DFT results

1. BaCuP (Cmcm, no. 63): r²SCAN+rVV10 solar absorptance of an opaque sample 68 %, daylight transmittance of a 10 nm film 56 %, width of the hyperbolic region 0.00 eV, average interband ε₂ between 800 and 2500 nm 5.3